## Ag$_{2}$CuRhF$_{6}$ [P2$_{1}$/c, no. 14]
DFT-r2SCAN results
average QTAIM atomic volume of Ag: 18.1 Å³
average QTAIM atomic volume of Cu: 9.9 Å³
average QTAIM atomic volume of Rh: 12.2 Å³
average QTAIM atomic volume of F: 11.7 Å³

## Rb4KF6 [R-3c]
DFT-r2SCAN results
average QTAIM atomic volume of Rb: 26.0 Å³
average QTAIM atomic volume of K: 16.7 Å³
average QTAIM atomic volume of F: 17.9 Å³

## Na$_{2}$FeCl$_{4}$ [Pbam, no. 55]
r2SCAN+U results
average QTAIM atomic volume of Na: 9.5 Å³
average QTAIM atomic volume of Fe: 11.3 Å³
average QTAIM atomic volume of Cl: 30.5 Å³

## SrCuIn [C2/m, no. 12]
DFT-r2SCAN results
average QTAIM atomic volume of Sr: 21.1 Å³
average QTAIM atomic volume of Cu: 23.1 Å³
average QTAIM atomic volume of In: 32.5 Å³

## ThTi2O6 [C2/m]
DFT-r2SCAN results
average QTAIM atomic volume of Th: 17.6 Å³
average QTAIM atomic volume of Ti: 7.0 Å³
average QTAIM atomic volume of O: 14.1 Å³

## MnScInS$_{3}$ [Pnma, no. 62]
DFT-r2SCAN results
average QTAIM atomic volume of Mn: 12.8 Å³
average QTAIM atomic volume of Sc: 10.2 Å³
average QTAIM atomic volume of In: 24.2 Å³
average QTAIM atomic volume of S: 26.7 Å³

## HfPd$_{6}$Au$_{2}$ [C2/m, no. 12]
DFT-r2SCAN results
average QTAIM atomic volume of Hf: 12.2 Å³
average QTAIM atomic volume of Pd: 15.8 Å³
average QTAIM atomic volume of Au: 18.0 Å³

## Ca$_{2}$PdO$_{4}$ [Pbam, no. 55]
DFT-r2SCAN results
average QTAIM atomic volume of Ca: 11.5 Å³
average QTAIM atomic volume of Pd: 11.7 Å³
average QTAIM atomic volume of O: 13.0 Å³